{"compound": "C12H10Na2O6P2", "space_group": "C2/c", "method": "r2SCAN+rVV10", "field gradient Vzz (P) [×10²¹ V/m²]": 3.86, "field gradient's asymmetry (P)": 0.26}